Computed values

1. RhSn [P213]: r²SCAN isochoric heat capacity CV at T = 50 K 17.0 J/(mol K), isochoric heat capacity CV at T = 100 K 35.6 J/(mol K), isochoric heat capacity CV at T = 200 K 45.6 J/(mol K), isochoric heat capacity CV at T = 298 K 47.8 J/(mol K), isochoric heat capacity CV at T = 600 K 49.4 J/(mol K), isochoric heat capacity CV at T = 1000 K 49.8 J/(mol K)
2. TiCo8 [I4/mmm], under uniaxial strain of -2.4% in the [001] direction, other dimensions fixed: PBEsol+DMFT γel 88.092 mJ/(mol K²)
3. Co2HfZr2S8 [C2/m]: PBEsol+DMFT γel 19.46 mJ/(mol K²)
4. PdCo2Ge2 [P4/mbm], (100) surface, 6.8 Å film: PBEsol+DMFT γel 37.815 mJ/(mol K²)
5. Ir2GaAl [P4/mmm]: PET-OMAD-S (machine-learned potential) lowest zone-center optical phonon frequency (negative if imaginary) 92.54 1/cm, isotropically averaged linear thermal expansion coefficient (TEC) at 300 K 9.516 10⁻⁶/K, Grüneisen parameter at 300 K 2.269, molar heat capacity at constant pressure and 300 K 94.20 J/(mol K), entropy at 298.15 K 126.68 J/(mol K)
6. Sc4Ni2Zn5 [P2/m]: r²SCAN E_hull 77 meV atom⁻¹, crystal binding energy relative to isolated atoms 3.35 eV per atom, N(EF) 0.57 per eV per atom, band value of the electronic specific heat coefficient 14.9 mJ/(mol K²), mass density 5.56 g/cc
7. Sc2Hf3Fe2 [C2/m]: r²SCAN E_hull 111 meV atom⁻¹, crystal binding energy relative to isolated atoms 5.21 eV per atom, N(EF) 0.80 per eV per atom, band value of the electronic specific heat coefficient 13.23 mJ/(mol K²), mass density 9.07 g/cc, formation energy with SOC -0.008 eV per atom
8. Y2Pt2Sn [C2/c]: r²SCAN E_hull 69 meV atom⁻¹, crystal binding energy relative to isolated atoms 5.75 eV per atom, N(EF) 0.54 per eV per atom, band value of the electronic specific heat coefficient 6.40 mJ/(mol K²), mass density 10.44 g/cc, formation energy with SOC -1.161 eV per atom